Within DFT (PBE), Pb3I5Br [P-1] is found to have a volume of the unit cell of 1200 Å³, a number of atoms in the cell of 18 and a volume per atom of 66.67 Å³. trigonal In5SbSe2Te7 [No. 156] was studied in r2SCAN+D3(BJ), where its volume of the unit cell equals 452.8 Å³ and its number of formula units Z equals 1. Within r2SCAN meta-GGA, tetragonal Hf2FeCoIr2In2 [No. 115] is found to have a volume of the unit cell of 131.4 Å³ and a number of formula units Z of 1. monoclinic strontium gold sulfide SrAuS2 [No. 12] was studied in MACE-MPA-0 (machine-learned potential), where its volume of the unit cell (Z = 4) equals 407.5 Å³. Within DFT (PBEsol), InAl3NSb3 [R3m] is found to have a volume of the unit cell (hexagonal axes, Z = 3) of 609.2 Å³. orthorhombic BaIn2S2Se2 [No. 66] was studied in r2SCAN meta-GGA, where its volume of the unit cell (Z = 4) equals 850.3 Å³ and its volume per atom equals 30.37 Å³. tetragonal manganese cobalt zinc carbide Mn2CoZnC [No. 123] was studied in PET-OMat-S (machine-learned potential), where its volume of the unit cell equals 55.05 Å³, its number of atoms in the cell equals 5 and its volume per atom equals 11.01 Å³. cubic Ca-Lu-Pd compound Ca3LuPd4 [No. 229] was studied in r2SCAN meta-GGA, where its volume of the unit cell equals 334.9 Å³, its number of formula units Z equals 2 and its volume per atom equals 20.93 Å³. tetragonal strontium hafnium zirconium oxide Sr2HfZrO6 [No. 87] was studied in TPSS, where its volume of the unit cell (20 atoms) equals 278.4 Å³. Within r2SCAN meta-GGA, monoclinic Y3PS2 [No. 15] is found to have a volume of the unit cell of 521.3 Å³ and a number of formula units Z of 4. orthorhombic barium cadmium oxide BaCd2O3 [No. 59] was studied in HSE06 hybrid DFT, where its volume of the unit cell equals 192.5 Å³, its number of atoms in the cell equals 12 and its volume per atom equals 16.04 Å³. Within r2SCAN meta-GGA, tetragonal Y-Ag-Ga compound Y3Ag2Ga [No. 123] is found to have a volume of the unit cell of 140.8 Å³ and a number of formula units Z of 1. Within r2SCAN+rVV10, triclinic RbPuH2Br8 [No. 2] is found to have a volume of the unit cell (Z = 1) of 358.4 Å³. cubic W-In compound W3In [No. 225] was studied in r2SCAN meta-GGA, where its volume of the unit cell (16 atoms) equals 269.4 Å³. triclinic AgAuAlAsS4 [No. 1] was studied in HSE06 hybrid DFT (remark: doubtful: it relaxed to a cell whose proportions differ from the given one's by over 8%), where its volume of the unit cell equals 186.8 Å³ and its number of atoms in the cell equals 8. BaRu2Zn9 [I41/amd] was studied in r2SCANh, where its volume of the unit cell equals 801.1 Å³, its number of atoms in the cell equals 48 and its volume per atom equals 16.69 Å³. β-Ga2O3 was studied in SevenNet-0 (machine-learned potential), where its volume of the unit cell equals 219.2 Å³ and its number of formula units Z equals 4. rhombohedral potassium scandium oxide KScO2 [No. 166] was studied in PET-MAD-S 1.6 (machine-learned potential), where its volume of the unit cell (hexagonal axes) equals 164.2 Å³ and its number of formula units Z equals 3. Within PET-OMAD-S+D3(BJ) (machine-learned potential), Al4Se3S [P3m1] is found to have a volume of the unit cell of 180.3 Å³, a number of atoms in the cell of 8 and a volume per atom of 22.53 Å³. Within r2SCANh, monoclinic lutetium tantalum oxide LuTaO4 [No. 11] is found to have a volume of the unit cell (12 atoms) of 118.6 Å³. orthorhombic iron nickel boride FeNi7B4 [No. 35] was studied in OFR2, where its volume of the unit cell equals 205.3 Å³ and its number of formula units Z equals 2. Within DFT (PBEsol), cubic rubidium lutetium ruthenium hydride RbLuRuH6 [No. 216] is found to have a volume of the unit cell (Z = 4) of 392.3 Å³. monoclinic Na2PdPtCuAg [No. 8] was studied in r2SCAN meta-GGA, where its volume of the unit cell equals 423.6 Å³, its number of formula units Z equals 4 and its volume per atom equals 17.65 Å³. Within HSE06 hybrid DFT, B2 YIn is found to have a volume of the unit cell (2 atoms) of 53.01 Å³. Within r2SCAN meta-GGA, orthorhombic gallium oxide Ga3O4 [No. 58] is found to have a volume of the unit cell of 319.5 Å³ and a number of atoms in the cell of 28. Within r2SCAN meta-GGA, Fe3Mo [Pm-3n] (remark: doubtful) is found to have a volume of the unit cell (8 atoms) of 101.3 Å³ and a volume per atom of 12.66 Å³. tetragonal lithium zinc gallium sulfide LiZn2GaS4 [No. 121] was studied in DFT (PBEsol), where its volume of the unit cell (16 atoms) equals 309.7 Å³. Within r2SCAN meta-GGA, monoclinic La-Co-Pt compound La8CoPt2 [No. 12] is found to have a volume of the unit cell of 705.5 Å³ and a number of formula units Z of 2. Within r2SCAN+rVV10, Hg3P2 [R-3m] is found to have a volume of the unit cell (hexagonal axes) of 400.8 Å³ and a number of formula units Z of 3. Within r2SCAN meta-GGA, LiTiIr2 [Fm-3m] is found to have a volume of the unit cell (Z = 4) of 215.4 Å³. tetragonal BaVO2H [No. 123] was studied in DFT (PBEsol), where its volume of the unit cell equals 60.07 Å³ and its number of atoms in the cell equals 5. Within MACE-MPA-0 (machine-learned potential), monoclinic gold gallium telluride AuGaTe2 [No. 12] is found to have a volume of the unit cell of 200.9 Å³, a number of formula units Z of 2 and a volume per atom of 25.11 Å³.